Simulation summary

When the (10-1) surface of monoclinic cobalt monosilicide (CoSi) (P21/c, #14) (nonmagnetic calculation) is calculated with r2SCAN, the γ_surf is 1.96 J/m^2.
When NaGdSe2 (R-3m) (at 300 K) is calculated with r2SCAN+rVV10, the lattice thermal conductivity is 3.8 W/m·K, the lattice thermal conductivity κ_pure of isotopically pure material is 3.9 W/m·K, the phonon thermal conductivity for a grain size of 100 nm is 3.0 W/m·K, the phonon thermal diffusivity is 2.4 mm²/s, the volumetric heat capacity at constant volume is 1.56 MJ/(m³ K) and the heat-capacity-weighted phonon–phonon linewidth in per cent of frequency is 1.7.
When tetragonal potassium manganese trichloride (KMnCl3) (P4/mbm, #127) is calculated with r2SCAN+U, the energy above the convex hull is 10 meV atom⁻¹ and the ρ is 2.66 g/cc. Measurements on KMnCl3 (tetragonal perovskite) find a density of 2.67 g/cm³ (flotation in toluene).
We ran r2SCAN+rVV10 on BaPd4Bi12 (Im-3) and found that its G is 18.7 GPa, its tensile modulus is 51.4 GPa, its Poisson's coefficient ν is 0.38, its ρ is 10.4 g/cc, its B is 68.8 GPa and its universal anisotropic index is 1.1.
When rhombohedral Ni3TeSe (R3, #146) is calculated with r2SCAN+rVV10, the G is 50 GPa and the tensile modulus is 130 GPa.
When Lu2InSn3O6 (C2/m) is calculated with r2SCAN, the near-Fermi-level density of states (DOS, window half-width ≈ 0.4 eV) is 0.124 states/eV per atom, the modulus of rigidity (Hill average) is 50.00 GPa, the Young's modulus (Voigt–Reuss–Hill average) is 131.3 GPa, the Poisson's ratio ν_H in the Hill approximation is 0.314, the polycrystalline P-wave velocity is 4.867 km s⁻¹ and the transverse elastic wave velocity in the polycrystal is 2.537 km s⁻¹.
When a ZnSnAs2(110) (I-42d)/AlInP2(112) (P-4m2) [zincblende (110)] heterostructure, coincidence cell 3 is calculated with r2SCAN+rVV10 (remark: not checked against measurements), the band offset VBM(film) − VBM(substrate) is 0.70 eV and the band offset CBM(film) − CBM(substrate) is -0.83 eV.
We ran r2SCAN on monoclinic CdAsO2F (P21/m, #11) and found that its shortest As–O distance is 1.77 Å and its shortest Cd–F distance is 2.17 Å.